DFT results

Compound & Symmetry & Method & Result \\
\hline
AgZn$_6$Al$_{17}$O$_{32}$ & P$\bar{4}$2m, #111 & r2SCAN & unit-cell volume 532.6 Å³; number of atoms in the cell 56; volume per atom 9.510 Å³ \\
Cu$_2$S & Pn$\bar{3}$m, #224 & PBEsol & cell volume V 115.0 Å³; number of atoms in the cell 6 \\